First-principles data

We ran r2SCAN meta-GGA on Ag2Zn8Al3 (space group P2/m) and found that its E_above_hull is 91 meV per atom, its atomisation energy per atom is 2.11 eV/atom, its total density of states (TDOS) at EF is 0.23 per eV per atom, its unrenormalised electronic heat capacity coefficient is 7.2 mJ/(mol K²) and its density is 6.57 g/cm^3.
We ran r2SCAN meta-GGA on tetragonal Pd3Sc2Y (space group P4/mmm) and found that its E_above_hull is 19 meV per atom, its atomisation energy per atom is 4.97 eV/atom, its total density of states (TDOS) at EF is 0.63 per eV per atom, its unrenormalised electronic heat capacity coefficient is 8.94 mJ/(mol K²) and its density is 7.25 g/cm^3.
We ran r2SCAN meta-GGA on tetragonal CuPd14Ti (space group P4/mmm) and found that its E_above_hull is 15 meV per atom, its atomisation energy per atom is 4.33 eV/atom, its total density of states (TDOS) at EF is 1.03 per eV per atom, its unrenormalised electronic heat capacity coefficient is 39.0 mJ/(mol K²) and its density is 11.3 g/cm^3.
When ScZr3Ti2 (space group P-62m) is calculated with r2SCAN meta-GGA, the E_above_hull is 68 meV per atom, the atomisation energy per atom is 5.02 eV/atom, the total density of states (TDOS) at EF is 0.70 per eV per atom, the unrenormalised electronic heat capacity coefficient is 9.84 mJ/(mol K²) and the density is 5.26 g/cm^3.